DFT results

r2SCAN predicts that tetragonal RuFe<sub>3</sub>K<sub>4</sub>O<sub>8</sub> (P-4) has a cell volume (16 atoms) of 258.2 Å³. r2SCAN predicts that Ni6InSb (Fm-3m) has a unit cell volume (Z = 4) of 401.0 Å³ and a volume per atom of 12.53 Å³. r2SCAN predicts that tetragonal Ir<sub>3</sub>Zr<sub>5</sub>N (I4/mcm) has a unit cell volume of 654.5 Å³ and a number of atoms in the cell of 36. PET-MAD-S 1.6+D3(BJ) (machine-learned potential) gives orthorhombic CdZn<sub>2</sub>Te<sub>3</sub> (Cmc2<sub>1</sub>) a unit-cell volume (Z = 4) of 719.5 Å³. PBE gives InB2N2P (P3m1) a unit cell volume of 68.11 Å³ and a number of formula units Z of 1. r2SCAN+U predicts that orthorhombic VZnFrF<sub>6</sub> (Imma) has a cell volume V of 574.2 Å³ and a number of atoms in the cell of 36. HSE06 gives tetragonal Pd<sub>2</sub>RuFeTi<sub>8</sub> (I4/mmm) a unit cell volume of 364.2 Å³ and a number of atoms in the cell of 24. r2SCAN+rVV10 predicts that triclinic UY<sub>7</sub>Tl<sub>4</sub>Cl<sub>28</sub> (P1) has a cell volume of 1094 Å³ and a number of formula units Z of 1.